When Ta₂NbC₃ (P4/nmm) is calculated with BEEF-vdW, the conventional cell volume is 135.0 Å³ and the number of atoms in the cell is 12.

We ran r2SCAN on NiIrSi (Pnma) and found that its conventional cell volume (12 atoms) is 144.6 Å³ and its volume per atom is 12.05 Å³.